| Crystal | Symmetry | Theory | Calculated minimum direct band gap with spin-orbit coupling [eV] |
|---|---|---|---|
| Cs₂PdI₂Br₄ | I4/mmm, #139 | r2SCAN+rVV10 | 0.80 |
| RbTl₂YI₆ | R3, #146 | r2SCAN+rVV10 | 3.08 |
| AcCdSbO | P4/nmm, #129 | r2SCAN meta-GGA | 0.70 |
| Cs3Sb2Br6Cl3 | P-3m1 | r2SCAN+rVV10 | 2.05 |
| Ba3Zn6Si4TeO20 | C2/m | r2SCAN meta-GGA | 3.58 |